Calculations on the magnesium vacancy in Mg3BN3 (magnesium boron nitride) (P4/mmm, tetragonal) (Wyckoff position 2h (0.5, 0.5, 0.26), at the chemical potential limit most favourable to the defect) with r2SCAN with HSE06 band edges (remark: further charges may be stable) yield an energy of formation for net charge -1 with the electron chemical potential at the VBM of 2.73 eV and an energy of formation for net charge -2 with the electron chemical potential at the VBM of 3.69 eV. Calculations on a (100)-oriented surface of CoPt3 (I4/mmm, tetragonal) (5.7 Å thin film) with WC yield a net spin moment of 0.74 μB/atom. With r2SCAN+rVV10 with HSE06 band edges, we obtain for Mg on In's site in CdInPS (R3m) (in the growth that favours it most) a defect formation energy with EF halfway between the VBM and CBM of 1.23 eV. Calculations on Ra2TiO4 (P2_1/c, monoclinic) with r²SCAN yield a mean atomic volume of 19.0 Å³ per atom. With HSE06, we obtain for WMoGeSi3 (Cm, monoclinic) an E_f of -0.35 eV/atom. Calculations on CaMg11Zn (C2/m, monoclinic) with r²SCAN yield a Ca-site Vzz of 0.56 ×10²¹ V/m², a Ca quadrupolar asymmetry parameter ηQ of 0.63, an unsigned quadrupole coupling constant (QCC) of Ca of 0.551 MHz, a max. NQR freq. (Ca) of 0.113 MHz, a Zn-site Vzz of -1.45 ×10²¹ V/m² and a Zn quadrupolar asymmetry parameter ηQ of 0.05. With rigid-ion Morse (force field), we obtain for MgSiO3 post-perovskite (Cmcm) (+2% uniaxial strain along [010], other dimensions held) an E_strained − E_unstrained of 4.040 meV/atom and a uniaxial stress (tension positive) of 7.321 GPa. Calculations on Tl2FePuO8 (P-1, triclinic) with r2SCAN shifted to the HSE06 gap yield a theoretical absorption onset relative to the band gap of 0.21 eV, a direct absorption edge (α = 10 μm⁻¹) of 2.73 eV, a coefficient of direct absorption for 589 nm light of 4.0 per μm and a maximum theoretical PV efficiency for a 0.5-micrometer-thick absorber (direct absorption only) of 25.0 %. Calculations on AgMgAsO4 (I-4, tetragonal) with r²SCAN yield an effective hole mass parallel to the ab plane of 9.4 m₀ and an effective mass of holes in the c direction of 8.8 m₀. Calculations on NaHoSiO4 (Pnma, orthorhombic) with r²SCAN yield an E_f of -3.24 eV/atom. Calculations on K3NaSn2O6 (C2/m, monoclinic) with r2SCAN with spin–orbit coupling yield a spin-orbit-induced spin splitting in the valence band of 0.00 meV, an α (VB spin splitting) of 0.00 eV Å, a conduction band spin-splitting energy of 0.00 meV and a conduction-band spin-splitting constant α of 0.00 eV Å. Calculations on a film of bcc Cr (110) on cubic RbGeI3 (110) with r2SCAN+rVV10 with HSE06 band edges (remark: this method failed a lab check: a barrier's change between two metals on one substrate) yield an electron Schottky barrier of 0.82 eV and a hole Schottky barrier of -0.46 eV. With r²SCAN, we obtain for Ru2TaIn (P4/mmm, tetragonal) a Ru-4d N(EF) per eV per Ru atom of 0.43, a Ta-5d N(EF) per eV per Ta atom of 0.13, an In-5s N(EF) per eV per In atom of 0.005 and an In-5p N(EF) per eV per In atom of 0.035. With an optimally tuned hybrid with spin-orbit coupling, we obtain for K4CdAs2 (R-3m, rhombohedral) a theoretical bandgap of 1.72 eV. With r²SCAN, we obtain for MgInGaF6 (P312, trigonal) (remark: without LO-TO splitting) an ω_max(Γ) of 519 cm⁻¹. Calculations on CsKCuSb (Cmcm, orthorhombic) with r2SCAN+rVV10 yield an electron density-of-states effective mass of 0.60 m₀, an effective density of states in the conduction band at 300 K of 1.2e+19 cm⁻³, a ΔE to next CB of 0.63 eV, a hole effective mass mp* of 0.80 m₀, a m*_DOS,h of 0.77 m₀ and an effective density of states in the valence band at 300 K of 1.7e+19 cm⁻³. With r²SCAN, we obtain for FeCoRh (I4mm, tetragonal) an electronic DOS at the Fermi energy of 0.52 per eV per atom. With r2SCAN shifted to the HSE06 gap with spin–orbit coupling, we obtain for BiSbO3 (C2/c, monoclinic) a static index of refraction (electronic only) of 2.37, an electronic contribution to the dielectric constant of 5.63, an index of refraction at 589 nm of 2.54, a Δn(λ → ∞) of 0.092, a Δn(589 nm) of 0.094 and a direct absorption edge (α = 1 μm⁻¹) of 2.75 eV. With HSE06, we obtain for a carbon interstitial in amorphous O60Sc40 (remark: this method missed its lab check; a learned potential made the glass) a σ[ε_vert(0→-1) − E_VBM] over sites of 0.40 eV, a σ[ε_vert(-1→0) − E_VBM] over sites of 0.46 eV, a σ[ε_vert(-1→-2) − E_VBM] over sites of 0.49 eV, a σ[ε_vert(-2→-1) − E_VBM] over sites of 0.36 eV, a σ[ε_vert(-3→-2) − E_VBM] over sites of 0.34 eV and a σ[ε_vert(-3→-4) − E_VBM] over sites of 0.31 eV. With r2SCAN+rVV10, we obtain for C13H13F3N2O4S (P-1, triclinic) an energy above the convex hull of 283 meV/atom, a cohesive energy Ec of 4.81 eV/atom and a volumetric mass density of 1.68 g/cm3. Calculations on Sr2ZnZrSe5 (Cmc2_1, orthorhombic) with r2SCAN+rVV10 yield a me* of 0.53 m₀. With r²SCAN, we obtain for W2Al3Ge (P1, triclinic) a W-5d N(EF) per eV per W atom of 0.46, an Al-3p N(EF) per eV per Al atom of 0.081, a Ge-4s N(EF) per eV per Ge atom of 0.015 and a Ge-4p N(EF) per eV per Ge atom of 0.053. With mBEEF, we obtain for BaGaPO (P3m1, trigonal) a theoretical lowest direct band-gap energy E_dir of 2.056 eV. Calculations on CsK2Sb2Br9 (P-3m1) with r2SCAN+rVV10 yield an average Bader volume per Cs atom of 40.3 Å³, an average Bader volume per K atom of 26.1 Å³, an average Bader volume per Sb atom of 19.7 Å³ and an average Bader volume per Br atom of 40.6 Å³. Calculations on KSc3O4 (R-3m, rhombohedral) with PBEsol yield a theoretical bandgap of 0.00 eV. Calculations on C18H12O4S4 (P-1, triclinic) with r2SCAN+rVV10 yield an energy separation between the two highest valence bands of 0.49 eV. With PET-MAD-S 1.6 (machine-learned potential), we obtain for Ge2BiSbTe5 (P1, triclinic) an E_f of -0.09 eV/atom. With PBEsol, we obtain for the (010) surface of Ni7Al3 (C2/m) (7.3 Å film) a near-Fermi-level density of states (DOS, window half-width ≈ 0.2 eV) of 0.850 states/eV per atom. Calculations on InBiSe (P2_1/m, monoclinic) with r2SCAN+D3(BJ) yield a me* of 0.14 m₀. Calculations on a (110)-oriented surface of Ca6Ag16N (Im-3m, cubic) (a half-occupied layer of Ag termination above 4 Ag) with r²SCAN yield an azimuthally averaged tensile surface stress of 0.8 N/m. With r2SCAN+rVV10, we obtain for K5O2Cl2 (C2/m, monoclinic) a nearest-neighbour K–O distance of 2.57 angstrom and a nearest-neighbour K–Cl distance of 3.05 angstrom. Calculations on Sc4O4Se3 (Amm2, orthorhombic) with HSE06 with spin–orbit coupling yield a σ/τ at zero doping and T = 900 K of 0.0063 ×10¹⁸ per Ω m s.